{"compound": "orthorhombic TcPt3O6", "space_group": "Cmmm, #65", "system": "(010) biaxial strain, ε = +1.5%", "method": "vdW-DF3-opt1", "volume per atom [Å3/atom]": 11}
{"compound": "Zr5Al3C", "space_group": "P63/mcm", "method": "r²SCAN", "average linear thermal expansivity at T = 300 K [ppm/°C]": 6.8, "mean αL (300–1000 K) [ppm/°C]": 7.5, "αL (full QHA, 300 K) [ppm/°C]": 7.0, "electronic contribution to the CTE [ppm/°C]": 0.1, "Gruneisen constant at 300 K": 1.09, "thermal pressure coefficient γV at 300 K [MPa/K]": 2.2}
{"compound": "InBiO2", "space_group": "P63/mmc", "system": "-3.6% biaxial strain in the (11-20) plane", "method": "LDA (VWN)", "near-Fermi-level density of states (DOS, window half-width ≈ 0.2 eV) [states/eV per atom]": 0.149}
{"compound": "Rb2Cd2InCl7", "space_group": "I4/mmm", "method": "r2SCAN+rVV10", "5p orbital population per In atom (occupied states)": 0.6, "3p orbital population per Cl atom (occupied states)": 5.7, "band center ε_3p − E_VBM of occupied Cl states [eV]": -1.53}
{"compound": "La3Cu2Ga9", "space_group": "Immm", "method": "r²SCAN", "electric field gradient (EFG) Vzz at copper nuclei [×10²¹ V/m²]": 0.25, "EFG asymmetry parameter η at the Cu site": 0.03, "absolute value of the nuclear quadrupole coupling constant of copper [MHz]": 1.32, "Cu NQR frequency ν_NQR (highest line) [MHz]": 0.658}
{"compound": "orthorhombic Zr3Ni3Zn", "space_group": "Cmcm, #63", "method": "r²SCAN", "electric field gradient (EFG) Vzz at zinc nuclei [×10²¹ V/m²]": 7.93, "EFG asymmetry parameter η at the Zn site": 0.45, "absolute value of the nuclear quadrupole coupling constant of zinc [MHz]": 23.4, "Zn NQR frequency ν_NQR (highest line) [MHz]": 6.77}
{"compound": "Zn2Pt2SnO8", "space_group": "Pnnm", "method": "r²SCAN", "bulk modulus B0 [GPa]": 123}
{"compound": "monoclinic Sc2Ni2Al", "space_group": "C2/c, #15", "method": "r²SCAN", "interband imaginary permittivity ε″ at 0.5 eV": 75, "interband imaginary permittivity ε″ at 0.75 eV": 51, "interband imaginary permittivity ε″ at 1 eV": 39, "interband imaginary permittivity ε″ at 1.25 eV": 30, "interband imaginary permittivity ε″ at 1.5 eV": 24, "interband imaginary permittivity ε″ at 2 eV": 17}
{"compound": "triclinic RbAcSn2Cl8", "space_group": "P-1, #2", "method": "r2SCAN+rVV10", "ΔE_hull [meV per atom]": 78, "atomization energy per atom [eV atom⁻¹]": 3.77, "mass density [g/cm3]": 4.09, "ΔEf with SOC [eV atom⁻¹]": -1.923}
{"compound": "trigonal Co3Pd2", "space_group": "P-3m1, #164", "method": "PET-OMat-S (machine-learned potential)", "frequency of the lowest Γ-point optical mode (negative values denote imaginary frequencies) [cm-1]": 31.52}
{"compound": "tetragonal NiPd2Cu3", "space_group": "P4/mmm, #123", "method": "r²SCAN", "plasma frequency [eV]": 4.65, "root mean square (RMS) electron velocity on the Fermi surface [×10⁵ m/s]": 4.91, "product of resistivity and mean free path [×10⁻¹⁶ Ω m²]": 13.6, "smallest principal plasma frequency [eV]": 4.46, "maximum plasma frequency [eV]": 4.74, "ρλ product along the best axis [×10⁻¹⁶ Ω m²]": 12.8}
{"compound": "cubic HfFeIrAl", "space_group": "F-43m, #216", "method": "r²SCAN", "ε∞": 28.8, "vibrational part of the static dielectric constant": 12.5, "index of refraction": 5.37, "linear birefringence": 0.000, "normal-incidence reflectance below the band gap": 0.470, "αe [Å³ per formula unit]": 12.5}
{"compound": "rhombohedral VCrC2", "space_group": "R-3m, #166", "method": "r²SCAN", "volume-normalized absorption cross section of a small nanosphere in water (400–700 nm) [μm²/μm³]": 12, "volume-normalized absorption cross section of a small nanosphere in water (700–1350 nm) [μm²/μm³]": 3.8}
{"compound": "orthorhombic LaCe2Pd4Ge2Si2", "space_group": "Immm, #71", "method": "r²SCAN", "mean Bader atomic volume of lanthanum [Å³]": 22.3, "mean Bader atomic volume of cerium [Å³]": 20.7, "mean Bader atomic volume of palladium [Å³]": 21.4, "mean Bader atomic volume of germanium [Å³]": 23.0, "mean Bader atomic volume of silicon [Å³]": 15.0}
{"compound": "orthorhombic Sr4AgCu3", "space_group": "Pmm2, #25", "system": "ε_[100] = -1%, uniaxial", "method": "CHGNet 0.3.0 (machine-learned potential)", "strain energy [meV per atom]": 0.194, "uniaxial stress σ (positive in tension) [GPa]": -0.206}
{"compound": "orthorhombic Ba2CuZn3", "space_group": "Fmmm, #69", "method": "r²SCAN", "optical dielectric constant (real part, 633 nm)": -12, "imaginary part of the dielectric function at 633 nm": 9.8}
{"compound": "hexagonal Er3CuSiS7", "space_group": "P6_3, #173", "method": "r²SCAN", "electron effective mass mn* (density of states) [m_0]": 1.2, "effective density of states in the conduction band at 300 K [cm^-3]": 3.4e+19, "spacing of the two lowest CBs [eV]": 0.52, "effective mass (holes) [m_0]": 1.3, "valence band DOS mass [m_0]": 2.2, "effective density of states for holes at T = 300 K [cm^-3]": 8.2e+19}
{"compound": "monoclinic AmO2(IO3)2", "space_group": "P2_1/c, #14", "method": "r2SCAN+rVV10", "6d orbital population per Am atom (occupied states)": 1.5, "band center ε_6d − E_VBM of occupied Am states [eV]": -3.42, "5f orbital population per Am atom (occupied states)": 5.9, "band center ε_5f − E_VBM of occupied Am states [eV]": -1.40, "5p orbital population per I atom (occupied states)": 2.2, "band center ε_5p − E_VBM of occupied I states [eV]": -4.84}
{"compound": "TaHfWMo", "space_group": "F-43m", "method": "PET-OMAD-S (machine-learned potential)", "remark": "without LO-TO splitting", "highest phonon wavenumber at q = 0 (without LO–TO splitting) [cm-1]": 197}
{"compound": "Er/Cd2SeTe(001)", "method": "r2SCAN with HSE06 band edges", "remark": "this method failed a lab check: a barrier's change between two contacts on one III–V crystal; this method failed a lab check: a barrier's change between two nitrides or other such compounds on Si or Ge; 4f levels left out", "Ec − EF at the interface [eV]": -0.215, "EF − Ev at the interface [eV]": 1.31}
{"compound": "chalcopyrite silver indium telluride", "system": "after r2SCAN+rVV10 structural relaxation", "observed": "smallest direct gap = 1.12 eV (300 K, absorption)", "method": "LAK", "calculated smallest direct band-gap energy Eg,dir [eV]": 0.82}
{"compound": "rhombohedral Hf3V8Al", "space_group": "R3m, #160", "method": "r²SCAN", "partial DOS of Hf 5d states at EF per eV and Hf atom": 0.97, "partial DOS of V 3d states at EF per eV and V atom": 1.01, "partial DOS of Al 3p states at EF per eV and Al atom": 0.19}
{"compound": "monoclinic NaHP2O6", "space_group": "C2/c, #15", "method": "r²SCAN", "distance between the nearest hydrogen and oxygen atoms [Å]": 1.19, "distance between the nearest phosphorus and oxygen atoms [Å]": 1.46, "distance between the nearest sodium and oxygen atoms [Å]": 2.20}
{"compound": "rhombohedral ReC2O2I2", "space_group": "R-3, #148", "method": "r2SCAN+rVV10", "15 component of the elastic stiffness tensor in Voigt notation [GPa]": -0.8}
{"compound": "Mg(OH)F", "space_group": "Pnma", "method": "strained cells' levels (r2SCAN, without spin-orbit coupling)", "hole deformation potential [eV]": 1.6}
{"compound": "orthorhombic Pd6SiBi2", "space_group": "Immm, #71", "method": "r²SCAN", "4d orbital population per Pd atom (occupied states)": 9.3, "mean energy of the filled palladium 4d states measured from the Fermi level [eV]": -3.26, "3p orbital population per Si atom (occupied states)": 2.7, "mean energy of the filled silicon 3p states measured from the Fermi level [eV]": -4.55, "6s orbital population per Bi atom (occupied states)": 1.8, "mean energy of the filled bismuth 6s states measured from the Fermi level [eV]": -11.38}
{"compound": "Y2Pd6B", "space_group": "Fm-3m", "method": "r²SCAN", "D(EF) [per eV per atom]": 1.07}
{"compound": "Sr6Bi2O11", "space_group": "P1", "method": "r²SCAN", "electron effective mass mn* (density of states) [m_0]": 0.62, "effective density of states in the conduction band at 300 K [cm^-3]": 1.2e+19, "spacing of the two lowest CBs [eV]": 0.08, "effective mass (holes) [m_0]": 4.8, "valence band DOS mass [m_0]": 5.3, "effective density of states for holes at T = 300 K [cm^-3]": 3.1e+20}
{"compound": "orthorhombic BiInSn2Te5", "space_group": "Cmc2_1, #36", "method": "r2SCAN+rVV10", "rigid-layer exfoliation energy [meV Å⁻²]": 47.3, "layer-to-layer distance in the crystal [Å]": 9.86, "shortest interlayer contact distance d_min [Å]": 3.64}
{"compound": "trigonal Li3CmSb2", "space_group": "P-3m1, #164", "method": "HSE06", "calculated spin-resolved band gap (one channel) [eV]": 1.02}
{"compound": "monoclinic HfV3O9", "space_group": "Cc, #9", "method": "HSE06", "ε∞": 3.86, "index of refraction": 1.97, "linear birefringence": 0.059, "normal-incidence reflectance below the band gap": 0.106, "αe [Å³ per formula unit]": 25.5}
{"compound": "CaF2", "space_group": "Fm-3m", "system": "O on F's site next to a vacancy of F", "method": "HSE06", "net spin moment at charge +1 [μB]": 1, "net spin moment at charge 0 [μB]": 0, "net spin moment at charge -1 [μB]": 1, "net spin moment at charge -2 [μB]": 0}